Calculations on CsHgNiCl₆ (C2) with r2SCAN+U+rVV10 yield an electron density of states mass of 9.4 m_e, an effective density of conduction states at 300 K of 7.2e+20 per cm³, a distance to the next conduction band of its spin of 2.98 eV, a hole mass of 14 m_e, a hole density of states mass of 14 m_e and an effective density of valence states at 300 K of 1.3e+21 per cm³.

Calculations on Cs2CaGeI6 (P4/mmm) with r2SCAN+rVV10 yield an electron density of states mass of 1.0 m_e, an effective density of conduction states at 300 K of 2.6e+19 per cm³, a distance to the next conduction band of 0.00 eV, a hole mass of 0.18 m_e, a hole density of states mass of 0.37 m_e and an effective density of valence states at 300 K of 5.6e+18 per cm³.

Calculations on langbeinite-type Ba₂Zr₂Si₃O₁₂ with r²SCAN yield an electron density of states mass of 1.4 m_e, an effective density of conduction states at 300 K of 4.1e+19 per cm³, a distance to the next conduction band of 0.12 eV, a hole mass of 18 m_e, a hole density of states mass of 17 m_e and an effective density of valence states at 300 K of 1.7e+21 per cm³.

With r2SCAN+U, we obtain for Al₂VO(BO₃)₂ (R32) an electron density of states mass of 0.54 m_e, an effective density of conduction states at 300 K of 1e+19 per cm³, a distance to the next conduction band of its spin of 0.37 eV, a hole mass of 12 m_e, a hole density of states mass of 14 m_e and an effective density of valence states at 300 K of 1.4e+21 per cm³.